Calculated properties

* Ga$_{3}$Mo (C2/m): r²SCAN ρ × λ (worst axis) 898 ×10⁻¹⁶ Ω m²